First-principles data

formula; symmetry; theory; result
HfPdAu; C2/m; r²SCAN; "convex hull distance ΔE_hull 12 meV atom⁻¹; energy of cohesion 5.42 eV/atom; Fermi-level density of states 0.31 per eV per atom; γ_band 2.19 mJ/(mol K²); ρ_calc 15.19 g/cm^3; ΔEf with SOC -0.815 eV/atom"
CuAg₂; P4/nmm; r²SCAN; "convex hull distance ΔE_hull 53 meV atom⁻¹; energy of cohesion 3.16 eV/atom; Fermi-level density of states 0.27 per eV per atom; γ_band 1.89 mJ/(mol K²); ρ_calc 10.07 g/cm^3"
Ti₆Al₂P; P-62m; r²SCAN; "convex hull distance ΔE_hull 19 meV atom⁻¹; energy of cohesion 4.90 eV/atom; Fermi-level density of states 0.61 per eV per atom; γ_band 12.96 mJ/(mol K²); ρ_calc 4.24 g/cm^3"
TiNiPdSn; F-43m; r²SCAN; "convex hull distance ΔE_hull 102 meV atom⁻¹; energy of cohesion 4.65 eV/atom; Fermi-level density of states 0.58 per eV per atom; γ_band 5.52 mJ/(mol K²); ρ_calc 8.98 g/cm^3; ΔEf with SOC -0.472 eV/atom"
V₂NiGe; P4/mmm; r²SCAN; "convex hull distance ΔE_hull 16 meV atom⁻¹; energy of cohesion 4.82 eV/atom; Fermi-level density of states 0.47 per eV per atom; γ_band 4.40 mJ/(mol K²); ρ_calc 7.58 g/cm^3"
ZrTi₅; Cmmm; r²SCAN; "convex hull distance ΔE_hull 101 meV atom⁻¹; energy of cohesion 4.75 eV/atom; Fermi-level density of states 1.35 per eV per atom; γ_band 19.08 mJ/(mol K²); ρ_calc 4.98 g/cm^3"
SrAs₂; Pnma; r²SCAN+rVV10; "convex hull distance ΔE_hull 26 meV atom⁻¹; energy of cohesion 3.60 eV/atom; Fermi-level density of states 0.11 per eV per atom; γ_band 0.78 mJ/(mol K²); ρ_calc 5.14 g/cm^3"
LaAlSi; I4₁md; r²SCAN; "convex hull distance ΔE_hull 0.0 meV atom⁻¹; energy of cohesion 4.81 eV/atom; Fermi-level density of states 0.11 per eV per atom; γ_band 0.78 mJ/(mol K²); ρ_calc 4.67 g/cm^3"
Ti₃NbSn₂; Cmmm; r²SCAN; "convex hull distance ΔE_hull 27 meV atom⁻¹; energy of cohesion 4.85 eV/atom; Fermi-level density of states 0.60 per eV per atom; γ_band 8.46 mJ/(mol K²); ρ_calc 7.14 g/cm^3; ΔEf with SOC -0.352 eV/atom"
NiZr₆N₄; Cmcm; r²SCAN; "convex hull distance ΔE_hull 0.0 meV atom⁻¹; energy of cohesion 6.81 eV/atom; Fermi-level density of states 0.45 per eV per atom; γ_band 11.7 mJ/(mol K²); ρ_calc 7.17 g/cm^3"
Y3Cu2Ga3; Cmcm; r²SCAN; "convex hull distance ΔE_hull 17 meV atom⁻¹; energy of cohesion 4.19 eV/atom; Fermi-level density of states 0.52 per eV per atom; γ_band 9.84 mJ/(mol K²); ρ_calc 6.24 g/cm^3"
InGa₆; P4/nbm; r²SCAN; "convex hull distance ΔE_hull 75 meV atom⁻¹; energy of cohesion 2.70 eV/atom; Fermi-level density of states 0.43 per eV per atom; γ_band 7.14 mJ/(mol K²); ρ_calc 6.46 g/cm^3"
YPt₃Sn; I4mm; r²SCAN; "convex hull distance ΔE_hull 118 meV atom⁻¹; energy of cohesion 5.74 eV/atom; Fermi-level density of states 0.47 per eV per atom; γ_band 5.55 mJ/(mol K²); ρ_calc 13.04 g/cm^3; ΔEf with SOC -0.827 eV/atom"
Cs₅PtAu₂; Pbam; r²SCAN; "convex hull distance ΔE_hull 39 meV atom⁻¹; energy of cohesion 2.20 eV/atom; Fermi-level density of states 0.60 per eV per atom; γ_band 11.28 mJ/(mol K²); ρ_calc 5.73 g/cm^3; ΔEf with SOC -0.157 eV/atom"
HoFe₅P₃; Pnma; r²SCAN; "convex hull distance ΔE_hull 11 meV atom⁻¹; Fermi-level density of states 0.46 per eV per atom; γ_band 9.72 mJ/(mol K²); ρ_calc 7.51 g/cm^3; net non-4f magnetic moment 0.00 μB per formula unit"
La21Mn8C12Sb7; Fm-3m; r²SCAN; "convex hull distance ΔE_hull 0.0 meV atom⁻¹; energy of cohesion 5.24 eV/atom; Fermi-level density of states 0.50 per eV per atom; γ_band 56.6 mJ/(mol K²); ρ_calc 6.31 g/cm^3; ΔEf with SOC -0.707 eV/atom"
Ba2RhAu; Amm2; r²SCAN; "convex hull distance ΔE_hull 40 meV atom⁻¹; energy of cohesion 3.70 eV/atom; Fermi-level density of states 0.22 per eV per atom; γ_band 2.04 mJ/(mol K²); ρ_calc 7.73 g/cm^3; ΔEf with SOC -0.469 eV/atom"
TaCo₂B₃; Pnma; r²SCAN; "convex hull distance ΔE_hull 12 meV atom⁻¹; energy of cohesion 6.50 eV/atom; Fermi-level density of states 0.35 per eV per atom; γ_band 4.98 mJ/(mol K²); ρ_calc 10.37 g/cm^3; ΔEf with SOC -0.501 eV/atom"
Ir₂Al₅; Cccm; r²SCAN; "convex hull distance ΔE_hull 58 meV atom⁻¹; energy of cohesion 5.36 eV/atom; Fermi-level density of states 0.22 per eV per atom; γ_band 3.71 mJ/(mol K²); ρ_calc 8.25 g/cm^3; ΔEf with SOC -0.744 eV/atom"
Zr₄CuInN₂; P-6m2; r²SCAN; "convex hull distance ΔE_hull 105 meV atom⁻¹; energy of cohesion 5.89 eV/atom; Fermi-level density of states 0.54 per eV per atom; γ_band 10.24 mJ/(mol K²); ρ_calc 7.19 g/cm^3"
V6CoSn; Pm-3; r²SCAN; "convex hull distance ΔE_hull 110 meV atom⁻¹; energy of cohesion 4.55 eV/atom; Fermi-level density of states 1.10 per eV per atom; γ_band 20.80 mJ/(mol K²); ρ_calc 7.28 g/cm^3; ΔEf with SOC -0.044 eV/atom"
CuMg₄O₅; I4/mmm; r²SCAN; "convex hull distance ΔE_hull 38 meV atom⁻¹; energy of cohesion 4.99 eV/atom; Fermi-level density of states 0.09 per eV per atom; γ_band 2.1 mJ/(mol K²); ρ_calc 4.30 g/cm^3"
B2 CaCd; Pm-3m; r²SCAN; "convex hull distance ΔE_hull 0.0 meV atom⁻¹; energy of cohesion 1.95 eV/atom; Fermi-level density of states 0.59 per eV per atom; γ_band 2.78 mJ/(mol K²); ρ_calc 4.55 g/cm^3"
HfZrC2; R-3m; r²SCAN; "convex hull distance ΔE_hull 2 meV atom⁻¹; energy of cohesion 7.86 eV/atom; Fermi-level density of states 0.12 per eV per atom; γ_band 1.16 mJ/(mol K²); ρ_calc 9.54 g/cm^3; ΔEf with SOC -1.042 eV/atom"